According to PET-OMAD-S (machine-learned potential), Sc₂BiLaO₆ (#156) has a volume of the conventional unit cell of 134.3 Å³ and a number of formula units Z of 1.